| Compound | Space group | Method | Cell volume (32 atoms) [Å³] |
|---|---|---|---|
| Ta2V2Cr7WMo4 | I-42m | r2SCAN meta-GGA | 441.8 |